Q: What does r2SCAN+U give for Ca4MnO5 (I4/m)?
A: The rms displacement along one axis at 0 K (Ca) is 0.044 Å, the rms displacement along one axis at 0 K (Mn) is 0.049 Å and the rms displacement along one axis at 0 K (O) is 0.059 Å.

Q: What does r²SCAN give for LiTaO2 (P63/mmc)?
A: The rms displacement along one axis at 0 K (Li) is 0.087 Å, the rms displacement along one axis at 0 K (Ta) is 0.023 Å and the rms displacement along one axis at 0 K (O) is 0.049 Å.

Q: What does r²SCAN give for Ag3Mg2SbO6 (P3112)?
A: The rms displacement along one axis at 0 K (Ag) is 0.042 Å, the rms displacement along one axis at 0 K (Mg) is 0.050 Å, the rms displacement along one axis at 0 K (Sb) is 0.029 Å and the rms displacement along one axis at 0 K (O) is 0.052 Å.

Task: estimate the r²SCAN result for BaGaGeH (P3m1).
Answer: rms displacement along one axis at 0 K (Ba) 0.039 Å, rms displacement along one axis at 0 K (Ga) 0.044 Å, rms displacement along one axis at 0 K (Ge) 0.044 Å and rms displacement along one axis at 0 K (H) 0.134 Å

Q: What does r2SCAN+rVV10 give for RbBi3S5 (Pnma)?
A: The rms displacement along one axis at 0 K (Rb) is 0.060 Å, the rms displacement along one axis at 0 K (Bi) is 0.038 Å and the rms displacement along one axis at 0 K (S) is 0.057 Å.

Q: What does r2SCAN+rVV10 give for PbBi4Te7 (P-3m1)?
A: The rms displacement along one axis at 0 K (Pb) is 0.039 Å, the rms displacement along one axis at 0 K (Bi) is 0.038 Å and the rms displacement along one axis at 0 K (Te) is 0.041 Å.

Q: What does r²SCAN give for Ag2Cr2TiS6 (P-31m)?
A: The rms displacement along one axis at 0 K (Ag) is 0.059 Å, the rms displacement along one axis at 0 K (Cr) is 0.044 Å, the rms displacement along one axis at 0 K (Ti) is 0.055 Å and the rms displacement along one axis at 0 K (S) is 0.051 Å.

Task: estimate the r2SCAN+U result for RbAg2FeV2O8 (P-3).
Answer: rms displacement along one axis at 0 K (Rb) 0.050 Å, rms displacement along one axis at 0 K (Ag) 0.047 Å, rms displacement along one axis at 0 K (Fe) 0.041 Å, rms displacement along one axis at 0 K (V) 0.039 Å and rms displacement along one axis at 0 K (O) 0.063 Å

Task: estimate the r2SCAN+rVV10 result for BaSrAs2 (P-62m).
Answer: rms displacement along one axis at 0 K (Ba) 0.039 Å, rms displacement along one axis at 0 K (Sr) 0.046 Å and rms displacement along one axis at 0 K (As) 0.047 Å

Task: estimate the r²SCAN result for Cu6InO8 (Fm-3m).
Answer: rms displacement along one axis at 0 K (Cu) 0.039 Å, rms displacement along one axis at 0 K (In) 0.032 Å and rms displacement along one axis at 0 K (O) 0.053 Å

Task: estimate the r2SCAN+U result for BaNiMo2O8 (R-3).
Answer: rms displacement along one axis at 0 K (Ba) 0.044 Å, rms displacement along one axis at 0 K (Ni) 0.042 Å, rms displacement along one axis at 0 K (Mo) 0.036 Å and rms displacement along one axis at 0 K (O) 0.063 Å

Task: estimate the r²SCAN result for TbAl (Pbcm).
Answer: rms displacement along one axis at 0 K (Tb) 0.036 Å and rms displacement along one axis at 0 K (Al) 0.054 Å

Q: What does r²SCAN give for Na3Sc(BO3)2 (P21/c)?
A: The rms displacement along one axis at 0 K (Na) is 0.069 Å, the rms displacement along one axis at 0 K (Sc) is 0.042 Å, the rms displacement along one axis at 0 K (B) is 0.053 Å and the rms displacement along one axis at 0 K (O) is 0.063 Å.

Q: What does r²SCAN give for CaMg5As4 (P-3m1)?
A: The rms displacement along one axis at 0 K (Ca) is 0.053 Å, the rms displacement along one axis at 0 K (Mg) is 0.061 Å and the rms displacement along one axis at 0 K (As) is 0.043 Å.

Q: What does r²SCAN give for langasite-type BNGS?
A: The rms displacement along one axis at 0 K (Ba) is 0.037 Å, the rms displacement along one axis at 0 K (Ga) is 0.038 Å, the rms displacement along one axis at 0 K (Nb) is 0.034 Å, the rms displacement along one axis at 0 K (Si) is 0.042 Å and the rms displacement along one axis at 0 K (O) is 0.060 Å.

Q: What does r²SCAN give for MgGaRhO4 (P4122)?
A: The rms displacement along one axis at 0 K (Mg) is 0.049 Å, the rms displacement along one axis at 0 K (Ga) is 0.035 Å, the rms displacement along one axis at 0 K (Rh) is 0.029 Å and the rms displacement along one axis at 0 K (O) is 0.050 Å.

Task: estimate the r2SCAN+rVV10 result for rock-salt thulium bismuthide.
Answer: rms displacement along one axis at 0 K (Tm) 0.036 Å and rms displacement along one axis at 0 K (Bi) 0.032 Å

Q: What does r2SCAN+rVV10 give for Ba2SnSe3F2 (Pnma)?
A: The rms displacement along one axis at 0 K (Ba) is 0.039 Å, the rms displacement along one axis at 0 K (Sn) is 0.039 Å, the rms displacement along one axis at 0 K (Se) is 0.046 Å and the rms displacement along one axis at 0 K (F) is 0.067 Å.

Q: What does r²SCAN give for CuZn2F8 (C2/m)?
A: The rms displacement along one axis at 0 K (Cu) is 0.038 Å, the rms displacement along one axis at 0 K (Zn) is 0.045 Å and the rms displacement along one axis at 0 K (F) is 0.064 Å.

Q: What does r2SCAN+U give for cryolite-type sodium hexafluorochromate(III)?
A: The rms displacement along one axis at 0 K (Na) is 0.067 Å, the rms displacement along one axis at 0 K (Cr) is 0.040 Å and the rms displacement along one axis at 0 K (F) is 0.067 Å.

Task: estimate the r2SCAN+U result for MnBO3 (C2/c).
Answer: rms displacement along one axis at 0 K (Mn) 0.038 Å, rms displacement along one axis at 0 K (B) 0.051 Å and rms displacement along one axis at 0 K (O) 0.053 Å

Task: estimate the r2SCAN+U result for ZnNiGaO4 (C2/c).
Answer: rms displacement along one axis at 0 K (Zn) 0.040 Å, rms displacement along one axis at 0 K (Ni) 0.034 Å, rms displacement along one axis at 0 K (Ga) 0.036 Å and rms displacement along one axis at 0 K (O) 0.051 Å

Task: estimate the r²SCAN result for calcium tellurate (CaTeO4) (Pbcn).
Answer: rms displacement along one axis at 0 K (Ca) 0.049 Å, rms displacement along one axis at 0 K (Te) 0.030 Å and rms displacement along one axis at 0 K (O) 0.057 Å

Q: What does r²SCAN give for InIrO4 (P21/c)?
A: The rms displacement along one axis at 0 K (In) is 0.033 Å, the rms displacement along one axis at 0 K (Ir) is 0.024 Å and the rms displacement along one axis at 0 K (O) is 0.053 Å.

Task: estimate the r2SCAN+U result for Ga2CrSbO8 (Cmmm).
Answer: rms displacement along one axis at 0 K (Ga) 0.036 Å, rms displacement along one axis at 0 K (Cr) 0.036 Å, rms displacement along one axis at 0 K (Sb) 0.029 Å and rms displacement along one axis at 0 K (O) 0.052 Å

Q: What does r²SCAN give for Ba2Sr(BO3)2 (R-3m)?
A: The rms displacement along one axis at 0 K (Ba) is 0.039 Å, the rms displacement along one axis at 0 K (Sr) is 0.039 Å, the rms displacement along one axis at 0 K (B) is 0.055 Å and the rms displacement along one axis at 0 K (O) is 0.065 Å.

Task: estimate the r2SCAN+U+rVV10 result for CoTeO4 (P2/m).
Answer: rms displacement along one axis at 0 K (Co) 0.045 Å, rms displacement along one axis at 0 K (Te) 0.031 Å and rms displacement along one axis at 0 K (O) 0.054 Å

Q: What does r²SCAN give for Sr3CoON2 (P4/mmm)?
A: The rms displacement along one axis at 0 K (Sr) is 0.040 Å, the rms displacement along one axis at 0 K (Co) is 0.044 Å, the rms displacement along one axis at 0 K (O) is 0.065 Å and the rms displacement along one axis at 0 K (N) is 0.061 Å.

Task: estimate the r²SCAN result for LuRe2 (P63/mmc).
Answer: rms displacement along one axis at 0 K (Lu) 0.030 Å and rms displacement along one axis at 0 K (Re) 0.028 Å

Task: estimate the r²SCAN result for Ag2PdO2 (Immm).
Answer: rms displacement along one axis at 0 K (Ag) 0.047 Å, rms displacement along one axis at 0 K (Pd) 0.037 Å and rms displacement along one axis at 0 K (O) 0.061 Å

Q: What does r²SCAN give for BiB2O4(OH) (P31)?
A: The rms displacement along one axis at 0 K (Bi) is 0.034 Å, the rms displacement along one axis at 0 K (H) is 0.128 Å, the rms displacement along one axis at 0 K (B) is 0.051 Å and the rms displacement along one axis at 0 K (O) is 0.056 Å.

Task: estimate the r²SCAN result for RbBe2P3O10 (C2/c).
Answer: rms displacement along one axis at 0 K (Rb) 0.056 Å, rms displacement along one axis at 0 K (Be) 0.061 Å, rms displacement along one axis at 0 K (P) 0.042 Å and rms displacement along one axis at 0 K (O) 0.059 Å